{"formula": "rock-salt scandium monoselenide", "xc": "the RPA on two polymorphs (on r2SCAN's orbitals)", "RPA total-energy difference with respect to the other phase (positive if this one is higher) [meV atom⁻¹]": 29}